First-principles data

HfRu2Be (Fm-3m)
functional: r²SCAN
total magnetic moment per formula unit: 0.00 μB

barium imide (BaNH) (#72)
functional: r2SCAN+rVV10
total magnetic moment per formula unit: 0.00 μB

Co3CuAl3 intermetallic (#160)
functional: r²SCAN
remark: another spin order may be lower
total magnetic moment per formula unit: 4.27 μB

La2NiGeP (#194)
functional: GGA-PBEsol
total magnetic moment per formula unit: 0.00 μB